DFT results

| compound | symmetry | method | unit cell volume [Å³] | number of formula units Z | volume per atom [Å³] |
|---|---|---|---|---|---|
| tetragonal Ce$_{2}$Ni$_{2}$Cd | P4/mbm | PBE | 206.8 | 2 | 20.68 |